Computed values

PBEsol predicts that orthorhombic CuHfSe₃Tl [Cmcm] has a lowest optical phonon frequency at Γ (imaginary shown as negative) of 29.09 1/cm, a direction-averaged lattice contribution to the thermal conductivity at 300 K of 0.945 W/(m K) and a mean κ_lat of the monoisotopic crystal at T = 300 K of 0.952 W/(m K).

r²SCAN+rVV10 predicts that triclinic C₁₂H₁₂N₁₀O₁₀S₂Zn [P1̄] has a shortest C–H bond length of 1.08 Å, a shortest O–N bond length of 1.24 Å, a shortest C–N bond length of 1.31 Å, a shortest O–S bond length of 1.42 Å and a shortest Zn–N bond length of 2.11 Å.

r2SCAN gives H in an interstitial position in orthorhombic As₃CsPd₅ [Cmcm] a M_tot(host cell + one H atom) − M_tot(host cell) of 0.00 Bohr magnetons.

PBEsol predicts that tetragonal CdSn₄Te₅ [I4/mmm] has a formation enthalpy of -0.28 eV atom⁻¹.

r2SCAN gives orthorhombic Ag₅Cl₂PS₄ [Amm2] a strongest infrared line wavenumber of 480 1/cm, an IR intensity of the most intense mode of 768 km/mol, an IR intensity summed over all modes of 2439 km/mol and a highest polar longitudinal optical phonon frequency of 525 1/cm.

r²SCAN+rVV10 with HSE06 band edges predicts that a film of Fm3̄m BaF₂(110) on F4̄3m GaSb(110) has a valence band offset (BaF₂ relative to GaSb) of -6.36 eV and a conduction band offset (BaF₂ relative to GaSb) of 1.86 eV.

BEEF-vdW gives CuGe2As3 [Cc] a calculated band gap of 0.00 eV.

r²SCAN+rVV10 predicts that monoclinic GaLaSe₂ [P2₁/m] has a principal component of the electric field gradient at the lanthanum site of 1.89 ×10²¹ V/m², a La quadrupolar asymmetry parameter ηQ of 0.24, an absolute value of eQV_zz/h at the lanthanum nucleus of 9.42 MHz, a highest-frequency La NQR line of 2.01 MHz, a principal component of the electric field gradient at the gallium site of -7.63 ×10²¹ V/m² and a Ga quadrupolar asymmetry parameter ηQ of 0.33.

r2SCAN gives hexagonal In₄Ir₂La₃ [P6̄] a principal component of the electric field gradient at the lanthanum site of 3.69 ×10²¹ V/m², an absolute value of eQV_zz/h at the lanthanum nucleus of 18.4 MHz and a highest-frequency La NQR line of 3.89 MHz.

HSE06+D3(BJ) gives monoclinic MoS₆W₂ [Cm] (ε_biax = +2.4% in the (001) plane) a calculated minimum direct band gap of 1.986 eV, an elastic strain energy of 10.30 meV per atom and a mean in-plane stress (negative in compression) of 3.884 GPa.

r2SCAN predicts that hexagonal RuS₆V₃ [P6₃22] has a d ln M/d ln V of 8.69 and a bulk modulus of elasticity of 79.5 GPa.

r²SCAN with HSE06 band edges gives interstitial H in CuScHfS4 [Imma] (in the growth that favours it most) a midgap formation energy of 1.27 eV.

HSE06 predicts that a neutral In vacancy (site 2 of 6) in In8P7As [Amm2] (32-atom cell) (remark: doubtful: the moment doesn't fit the electron count, so bands are partly filled on this k-mesh) has a calculated widest band gap in the vicinity of the Fermi level of 0.694 eV, a calculated E_LUMO − E_HOMO of 0.000 eV, a M_tot per cell of 0.750 Bohr magnetons and a largest atomic spin magnetic moment of 0.135 Bohr magnetons.

r2SCAN predicts that tetragonal NbSiY [P4/nmm] has a Re(ε) at 633 nm of 7.5 and an absorptive part ε2 of the complex permittivity for 633 nm light of 19.

r²SCAN + spin-orbit coupling gives electrons in Ba3Bi2MgO9 [P-3m1] (remark: The undoped crystal's own electrons and holes change the coefficient by 10 μV/K or more up to 10¹⁹ per cm³ at 300 K, up to 10¹⁹ at 600 K and up to 10²⁰ at 900 K, and the second set's often at heavier doping and lower temperature too. Those values hang on the overlap, and on giving electrons and holes the same relaxation time. r2SCAN can close a real gap. HSE06 gives these bands a gap of 0.74 eV) a maximum PF/τ at 300 K of 0.95 ×10¹⁰ W/(m K² s), a maximum PF/τ at 600 K of 3.1 ×10¹⁰ W/(m K² s) and a maximum PF/τ at 900 K of 6.1 ×10¹⁰ W/(m K² s).

r2SCAN predicts that Ta3Fe8In [P3m1] has an indium 5p occupation number per atom of 2.7 and a band center ε_5p − EF of occupied In states of -3.76 eV.

r2SCAN gives CoRuIr2 [P4/mmm] a shortest Co–Ir bond length of 2.60 Å and a shortest Ru–Ir bond length of 2.68 Å.

GAM gives cubic Pt₁₂W(001) [Im3̄] (d_slab = 7.4 Å) (remark: doubtful: it includes the strain energy of another functional's geometry) a surface energy of 1.60 J/m^2.

OFR2 predicts that tetragonal CoFe₂ [I4/mmm] (pressurized to 16 GPa) has a total magnetic moment per atom of 2.32 μB/atom.

r2SCAN gives W2Mo3C5 [P-6m2] a lattice parameter along the a axis of 2.912 Å, a cell parameter along the c axis of 14.13 Å, a ρ_calc of 11.45 g cm⁻³ and an average nearest-neighbor distance ⟨dNN⟩ of 2.195 Å.

PBEsol gives trigonal Al₃Ti₂W [P3̄m1] (remark: without LO-TO splitting) an ω_max(Γ) of 380 1/cm.

HSE06 predicts that Al on Hf's site next to Ti on Hf's site in HfO2 [Pca21] has a metastable ε(5-/4-) − Ev of 5.92 eV and a metastable Ec − ε(5-/4-) of 0.16 eV.

r2SCAN gives cubic Bi₄Ir₆O₁₉ [I23] (remark: the magnetic order is undecided) a total magnetic moment per atom of 0.06 μB/atom.

r²SCAN+rVV10 gives Ca3GaAs3 [Pnma] a bulk elastic modulus of 52 GPa.

r2SCAN gives monoclinic B₂La₅N₆ [C2/m] a bulk elastic modulus of 135 GPa.

r2SCAN gives orthorhombic Hf₃NSc [Pmn2₁] a particle elongation (Gibbs–Wulff construction) of 1.05, a flatness of the Wulff polyhedron of 1.136, a percentage area of the main crystallographic form in the equilibrium habit of 44 %, a surface energy weighted by Wulff facet area fractions of 1.90 J/m^2, an energy of formation of a 5 nm nanocrystal of -0.526 eV atom⁻¹ and a sphericity Ψ of the equilibrium particle shape of 0.94.

r²SCAN+rVV10 gives a-(SiO₂)₀.₉₄(ZrO₂)₀.₀₆ (remark: a learned potential made the glass) a k_min(300 K) in the Cahill-Pohl model of 0.99 W/(m K), a Cahill minimum lattice thermal conductivity κ_min at high temperature of 1.1 W/(m K), a longitudinal sound velocity of 5.61 km/s and a shear-wave velocity VS of 3.39 km/s.

r2SCAN predicts that rhombohedral CuO₂Sm [R3̄m] has a strongest infrared line wavenumber of 303 1/cm, an IR intensity of the most intense mode of 1273 km/mol, an IR intensity summed over all modes of 2161 km/mol and a highest polar longitudinal optical phonon frequency of 714 1/cm.

r²SCAN+U gives orthorhombic B₂Ni₅O₁₀Zr [Pmc2₁] an elastic shear modulus of 70 GPa and an E-modulus of 185 GPa.

MS0 predicts that Ni3AgSb2Bi [Cm] has a calculated band gap of 0.00 eV.

r2SCAN gives orthorhombic Ni₆Pt₅V [Immm] a plasma energy of 3.99 eV, an rms Fermi velocity ⟨v_F²⟩^(1/2) of 2.78 ×10⁵ m/s, an electrical resistivity times electron MFP of 10.3 ×10⁻¹⁶ Ω m², a smallest principal plasma frequency of 3.97 eV, a maximum plasma frequency of 4.01 eV and a ρλ product along the best axis of 10.0 ×10⁻¹⁶ Ω m².

r2SCAN predicts that orthorhombic La₂MnRu₂ [Immm] has a formation enthalpy of -0.19 eV atom⁻¹.